First-principles data

With SevenNet-l3i5 (machine-learned potential), we obtain for ZrTi2Si3 [I4/mmm, no. 139] a volume of the conventional unit cell of 419.8 Å³ and a number of formula units Z of 4.